Calculated properties

At the LDA level, BaSrCaB2O6 [Cm] (remark: doubtful: it includes the strain energy of another functional's geometry) shows a mixing energy relative to Ba$_2$CaB$_2$O$_6$ and Sr$_2$CaB$_2$O$_6$ in the C2/m structure of 8.984 meV/atom.